Ta2HfNbV2C4 in Pm by PBE → cell volume (Z = 1) 123.3 Å³
SnPtTe4 in Imma by PET-MAD-S 1.6 (machine-learned potential) → cell volume 758.1 Å³, number of atoms in the cell 24
Au4Ag3Sn2 in C2/m by r2SCAN → cell volume (Z = 2) 339.0 Å³
Ga3AlSb4 in P-43m by r2SCAN+rVV10 → cell volume 229.1 Å³, number of formula units Z 1
Ca2Pd6Ga in C2/m by r2SCAN+D3(BJ)-ATM → cell volume 321.2 Å³, number of formula units Z 2
In5Ga2N7 in I-4m2 by PET-OMAD-S (machine-learned potential) → cell volume 399.2 Å³, number of atoms in the cell 28
B2 RuGa by LDA → cell volume (Z = 1) 26.16 Å³
Sc8NiRuPd5Hg in P4/nmm by r2SCAN → cell volume (32 atoms) 572.8 Å³, volume per atom 17.90 Å³
rock salt potassium chloride in Fm-3m by SCAN → cell volume (8 atoms) 243.7 Å³
AcGeN in P21/c by r2SCAN+rVV10 → cell volume 257.8 Å³, number of formula units Z 4, volume per atom 21.48 Å³
wurtz-stannite Ag2CdSnS4 by r2SCAN → cell volume 393.3 Å³, number of atoms in the cell 16, volume per atom 24.58 Å³
In4PAs3 in Amm2 by PET-MAD-S 1.6 (machine-learned potential) → cell volume (16 atoms) 443.5 Å³
beta-LiPb by PBE → cell volume (Z = 1) 45.74 Å³, volume per atom 22.87 Å³
copper(II) fluoride (CuF2) in I41/amd by r2SCAN+D4 → cell volume 147.4 Å³, number of atoms in the cell 12
CaLaAsS in R3m by PET-OMAD-S (machine-learned potential) → cell volume (hexagonal axes, Z = 3) 311.9 Å³
GdAg3Br6 in C2 by r2SCAN+rVV10 → cell volume (Z = 2) 560.2 Å³
Cs2SrMnBr6 in Fm-3m by MS0 → cell volume (Z = 4) 1475 Å³
BaZrIn6 in P4/mmm by revPBE → cell volume (Z = 1) 222.9 Å³, volume per atom 27.87 Å³
ThCr2Si2-type BaRu2As2 by PBEsol → cell volume (10 atoms) 207.1 Å³
YMn2O4 in C2/c by PBE (remark: not the ground state) → cell volume (Z = 4) 368.2 Å³, volume per atom 13.15 Å³
TiTa2C3 in P-3m1 by r2SCAN → cell volume (6 atoms) 64.80 Å³
TiSeS in P3m1 by r2SCAN+D3(BJ) → cell volume 124.6 Å³, number of atoms in the cell 6, volume per atom 20.77 Å³
ZrCo2Sb2 in I4/mmm by r2SCAN → cell volume (10 atoms) 179.3 Å³
MoMnGaC in P-3m1 by PET-OMat-S (machine-learned potential) → cell volume 98.41 Å³, number of formula units Z 2
K2CeY2Zr2O10 in I4/mmm by r2SCAN → cell volume 506.9 Å³, number of formula units Z 2
RuWO4 in I41md by HISS → cell volume 259.1 Å³, number of formula units Z 4
RbYO2 in P63/mmc by HSE06 → cell volume (8 atoms) 136.2 Å³
BiIrS3 in Pnma by r2SCAN+rVV10 → cell volume 400.0 Å³, number of formula units Z 4
NaLi2O9 in Imm2 by r2SCAN → cell volume (24 atoms) 248.7 Å³
Sr2ZrNbO6 in P4/mmm by PBE → cell volume 139.7 Å³, number of atoms in the cell 10, volume per atom 13.97 Å³
Mg2Hg3Se5 in I-4m2 by PBEsol → cell volume 556.3 Å³, number of formula units Z 2
YZnAsO in P4/nmm by HSE06 → cell volume 138.3 Å³, number of atoms in the cell 8